Calculated properties

DFT-r2SCAN run on Zr8C3N2 (space group #12) finished: total spin moment per formula unit = 0.00 μB
DFT-PBEsol run on Co4PdS5 (space group I-4) finished: total spin moment per formula unit = 0.00 μB
r²SCANh run on TlY7Ta24N48 (space group #8) finished: total spin moment per formula unit = 0.00 μB
r²SCAN+U+rVV10 run on V2MoO7 (space group Cc) finished: total spin moment per formula unit = 2.0 μB
DFT-r2SCAN run on monoclinic barium bismuth oxide (space group #12) finished: total spin moment per formula unit = 0.00 μB
DFT-r2SCAN run on WCo10B3 (space group #225) finished: total spin moment per formula unit = 10.85 μB
r²SCAN+rVV10 run on Hg4GeTe5 (space group #4) finished: total spin moment per formula unit = 0.00 μB
r²SCAN+rVV10 run on NbOCl2 (space group Fddd) finished: total spin moment per formula unit = 0.00 μB
PBEsol+SOC run on Fe2CoPt (space group #139) finished: total spin moment per formula unit = 7.03 μB
BEEF-vdW run on Mn2FeZn (space group P4/mmm) finished: total spin moment per formula unit = 6.60 μB
DFT-r2SCAN run on MnGeO4 (space group #109) finished: total spin moment per formula unit = 0.00 μB
r²SCAN+rVV10 run on Cs3FeSe3 (space group #12) finished: total spin moment per formula unit = 0.00 μB
LAK run on YMn2B6 (space group Immm) (remark: other calculations of this phase find no net moment) finished: total spin moment per formula unit = 4.19 μB
DFT-r2SCAN run on Ag2Mo3OSe6 (space group P-62m) finished: total spin moment per formula unit = 0.00 μB
DFT-PBE run on MnFe3Co4 (space group Im-3m) finished: total spin moment per formula unit = 18.3 μB
DFT-PBEsol run on HfFe4Zr (space group #216) finished: total spin moment per formula unit = 5.85 μB